* orthorhombic Ag2GeTe2S (#36), substitutional Sr on the Ag site (SrAg): r2SCAN+rVV10 with HSE06 band edges unpaired electron count at charge +1 0.00, unpaired electron count at charge 0 1, unpaired electron count at charge -1 0.00